First-principles data

Task: estimate the DFT-r2SCAN result for BaSrMgIn intermetallic in F-43m.
Answer: ΔE_hull 57 meV/atom, cohesive energy (E_coh) 2.29 eV atom⁻¹, density of states at the Fermi level 0.87 per eV per atom, band-structure Sommerfeld coefficient γ_band 8.24 mJ/(mol K²) and density ρ 4.06 g/cc

Task: estimate the DFT-r2SCAN result for La2PtCuAu in P21/m.
Answer: ΔE_hull 87 meV/atom, cohesive energy (E_coh) 4.96 eV atom⁻¹, density of states at the Fermi level 0.64 per eV per atom, band-structure Sommerfeld coefficient γ_band 7.50 mJ/(mol K²), density ρ 10.25 g/cc and energy of formation including the spin-orbit interaction -0.784 eV atom⁻¹

Q: What does DFT-r2SCAN give for Fe5SiC in Cmc21?
A: The ΔE_hull is 68 meV/atom, the cohesive energy (E_coh) is 5.15 eV atom⁻¹, the density of states at the Fermi level is 0.48 per eV per atom, the band-structure Sommerfeld coefficient γ_band is 7.84 mJ/(mol K²) and the density ρ is 7.21 g/cc.

Q: What does r2SCAN+rVV10 give for Ba3Zn intermetallic in Cmcm?
A: The ΔE_hull is 39 meV/atom, the cohesive energy (E_coh) is 2.16 eV atom⁻¹, the density of states at the Fermi level is 0.77 per eV per atom, the band-structure Sommerfeld coefficient γ_band is 7.28 mJ/(mol K²) and the density ρ is 4.12 g/cc.

Q: What does DFT-r2SCAN give for Ag2Au8Zn intermetallic in C2/m?
A: The ΔE_hull is 13 meV/atom, the cohesive energy (E_coh) is 3.23 eV atom⁻¹, the density of states at the Fermi level is 0.25 per eV per atom, the band-structure Sommerfeld coefficient γ_band is 6.6 mJ/(mol K²), the density ρ is 16.32 g/cc and the energy of formation including the spin-orbit interaction is -0.082 eV atom⁻¹.

Task: estimate the DFT-r2SCAN result for La3Mg2Pt2AuIn in Amm2.
Answer: ΔE_hull 0.0 meV/atom, cohesive energy (E_coh) 4.53 eV atom⁻¹, density of states at the Fermi level 0.71 per eV per atom, band-structure Sommerfeld coefficient γ_band 15.12 mJ/(mol K²), density ρ 8.91 g/cc and energy of formation including the spin-orbit interaction -0.929 eV atom⁻¹

Q: What does r2SCAN+rVV10 give for V4SiSe4 in Pbam?
A: The ΔE_hull is 144 meV/atom, the cohesive energy (E_coh) is 4.75 eV atom⁻¹, the density of states at the Fermi level is 0.10 per eV per atom, the band-structure Sommerfeld coefficient γ_band is 2.16 mJ/(mol K²) and the density ρ is 5.12 g/cc.

Q: What does DFT-r2SCAN give for La2ScPd3Ga4 intermetallic in P-4m2?
A: The ΔE_hull is 83 meV/atom, the cohesive energy (E_coh) is 4.35 eV atom⁻¹, the density of states at the Fermi level is 0.71 per eV per atom, the band-structure Sommerfeld coefficient γ_band is 16.7 mJ/(mol K²) and the density ρ is 7.43 g/cc.

Task: estimate the DFT-r2SCAN result for Ti3Nb2In3 intermetallic in Immm.
Answer: ΔE_hull 37 meV/atom, cohesive energy (E_coh) 4.44 eV atom⁻¹, density of states at the Fermi level 0.58 per eV per atom, band-structure Sommerfeld coefficient γ_band 10.96 mJ/(mol K²) and density ρ 7.37 g/cc

Q: What does DFT-r2SCAN give for MgVRhIr intermetallic in F-43m?
A: The ΔE_hull is 78 meV/atom, the cohesive energy (E_coh) is 5.22 eV atom⁻¹, the density of states at the Fermi level is 0.89 per eV per atom, the band-structure Sommerfeld coefficient γ_band is 8.44 mJ/(mol K²), the density ρ is 10.96 g/cc and the energy of formation including the spin-orbit interaction is -0.475 eV atom⁻¹.

Task: estimate the r2SCAN+rVV10 result for ordered Cs0.5Rb1.5NpTe3 in C2/m.
Answer: ΔE_hull 93 meV/atom, cohesive energy (E_coh) 3.56 eV atom⁻¹, density of states at the Fermi level 0.19 per eV per atom, band-structure Sommerfeld coefficient γ_band 2.76 mJ/(mol K²), density ρ 5.43 g/cc and energy of formation including the spin-orbit interaction -1.204 eV atom⁻¹

Task: estimate the DFT-r2SCAN result for La2RuRh3 in P63/mmc.
Answer: ΔE_hull 86 meV/atom, cohesive energy (E_coh) 5.63 eV atom⁻¹, density of states at the Fermi level 0.48 per eV per atom, band-structure Sommerfeld coefficient γ_band 6.78 mJ/(mol K²) and density ρ 10.16 g/cc

Q: What does DFT-r2SCAN give for Ti6PdGaN2 in Fm-3m?
A: The ΔE_hull is 37 meV/atom, the cohesive energy (E_coh) is 5.57 eV atom⁻¹, the density of states at the Fermi level is 0.77 per eV per atom, the band-structure Sommerfeld coefficient γ_band is 18.2 mJ/(mol K²) and the density ρ is 5.95 g/cc.

Q: What does DFT-r2SCAN give for RuIr8 intermetallic in I4/mmm?
A: The ΔE_hull is 0.0 meV/atom, the cohesive energy (E_coh) is 7.06 eV atom⁻¹, the density of states at the Fermi level is 0.72 per eV per atom, the band-structure Sommerfeld coefficient γ_band is 15.21 mJ/(mol K²), the density ρ is 21.41 g/cc and the energy of formation including the spin-orbit interaction is -0.039 eV atom⁻¹.

Q: What does DFT-r2SCAN give for LaMg2GeN in Cmcm?
A: The ΔE_hull is 63 meV/atom, the cohesive energy (E_coh) is 4.03 eV atom⁻¹, the density of states at the Fermi level is 0.09 per eV per atom, the band-structure Sommerfeld coefficient γ_band is 1.05 mJ/(mol K²) and the density ρ is 4.82 g/cc.

Task: estimate the DFT-r2SCAN result for HfAl8 intermetallic in I4/mmm.
Answer: ΔE_hull 102 meV/atom, cohesive energy (E_coh) 3.99 eV atom⁻¹, density of states at the Fermi level 0.48 per eV per atom, band-structure Sommerfeld coefficient γ_band 10.17 mJ/(mol K²), density ρ 4.39 g/cc and energy of formation including the spin-orbit interaction -0.093 eV atom⁻¹